## Ga$_{2}$Y$_{2}$Si$_{2}$N (I4/mmm)
PET-MAD-S 1.6 (machine-learned potential) results
single-crystal elastic constant C44: 37.26 GPa
ν (Hill average): 0.235
speed of sound (longitudinal, polycrystalline): 5.524 km/s
shear sound speed (polycrystalline): 3.250 km/s
Θ$_{D}$ (elastic): 408.4 K

## Pb$_{2}$Ni$_{2}$LaCa (P-3m1)
MACE-MPA-0 (machine-learned potential) results
single-crystal elastic constant C44: 33.82 GPa
ν (Hill average): 0.321
speed of sound (longitudinal, polycrystalline): 3.376 km/s
shear sound speed (polycrystalline): 1.734 km/s
Θ$_{D}$ (elastic): 202.1 K

## Cd7S2Te5 (R3m)
PET-MAD-S 1.6 (machine-learned potential) results
single-crystal elastic constant C44: 11.36 GPa
ν (Hill average): 0.355
speed of sound (longitudinal, polycrystalline): 3.307 km/s
shear sound speed (polycrystalline): 1.566 km/s
Θ$_{D}$ (elastic): 164.9 K

## Zr$_{2}$BiKO$_{6}$ (R3)
PET-MAD-S 1.6 (machine-learned potential) results
single-crystal elastic constant C44: 63.24 GPa
ν (Hill average): 0.239
speed of sound (longitudinal, polycrystalline): 5.582 km/s
shear sound speed (polycrystalline): 3.267 km/s
Θ$_{D}$ (elastic): 443.9 K

## Zn$_{3}$Cu$_{2}$Ca (P6/mmm)
PET-OMAD-S (machine-learned potential) results
single-crystal elastic constant C44: 49.78 GPa
ν (Hill average): 0.275
speed of sound (longitudinal, polycrystalline): 4.741 km/s
shear sound speed (polycrystalline): 2.643 km/s
Θ$_{D}$ (elastic): 350.2 K

## hexagonal GaInO$_{3}$
PET-OMAD-S (machine-learned potential) results
single-crystal elastic constant C44: 89.86 GPa
ν (Hill average): 0.314
speed of sound (longitudinal, polycrystalline): 6.476 km/s
shear sound speed (polycrystalline): 3.370 km/s
Θ$_{D}$ (elastic): 496.2 K

## Nb2W3Cr4 (P-3m1)
SevenNet-0 (machine-learned potential) results
single-crystal elastic constant C44: 40.44 GPa
ν (Hill average): 0.438
speed of sound (longitudinal, polycrystalline): 5.082 km/s
shear sound speed (polycrystalline): 1.687 km/s
Θ$_{D}$ (elastic): 234.2 K

## In$_{2}$CuAuTe$_{4}$ (I-4)
GGA-PBEsol results
single-crystal elastic constant C44: 25.40 GPa
ν (Hill average): 0.340
speed of sound (longitudinal, polycrystalline): 3.345 km/s
shear sound speed (polycrystalline): 1.649 km/s
Θ$_{D}$ (elastic): 175.4 K

## BeHgZn2Te4 (I-4)
PET-OMat-S (machine-learned potential) results
single-crystal elastic constant C44: 29.52 GPa
ν (Hill average): 0.283
speed of sound (longitudinal, polycrystalline): 3.476 km/s
shear sound speed (polycrystalline): 1.913 km/s
Θ$_{D}$ (elastic): 206.0 K

## ZnAuAgGeTe$_{4}$ (I-4)
PET-MAD-S 1.6 (machine-learned potential) results
single-crystal elastic constant C44: 23.09 GPa
ν (Hill average): 0.341
speed of sound (longitudinal, polycrystalline): 3.269 km/s
shear sound speed (polycrystalline): 1.606 km/s
Θ$_{D}$ (elastic): 172.3 K

## Sc$_{2}$GeN (P6$_{3}$/mmc)
MACE-MPA-0 (machine-learned potential) results
single-crystal elastic constant C44: 76.50 GPa
ν (Hill average): 0.247
speed of sound (longitudinal, polycrystalline): 6.661 km/s
shear sound speed (polycrystalline): 3.861 km/s
Θ$_{D}$ (elastic): 511.9 K

## PbSnTl$_{2}$Br$_{6}$ (R3)
SevenNet-l3i5 (machine-learned potential) results
single-crystal elastic constant C44: 6.08 GPa
ν (Hill average): 0.317
speed of sound (longitudinal, polycrystalline): 1.684 km/s
shear sound speed (polycrystalline): 0.872 km/s
Θ$_{D}$ (elastic): 85.06 K